First-principles data

Na5O(OH)3 (Cm), element: Na, temperature: 600, vacancies: 2 by PET-MAD corrected by r2SCAN, by classical dynamics (remark: an upper limit) => log10 of the Na tracer diffusion coefficient (or its upper bound) at 600 K with 2% Na vacancies, from MD with a DFT-corrected potential -5.56 cm²/s, log Na-ion conductivity (or upper bound) at 600 K with 2% Na vacancies -0.56 log₁₀ of S/cm